First-principles data

r2SCAN predicts that Mg9Pd11Ga4 (Cmmm) has a conventional cell volume (48 atoms) of 759.4 Å³ and a volume per atom of 15.82 Å³.
r2SCAN predicts that orthorhombic barium orthosilicate (Pnma, #62) has a volume of the conventional unit cell of 447.4 Å³ and a number of atoms in the cell of 28.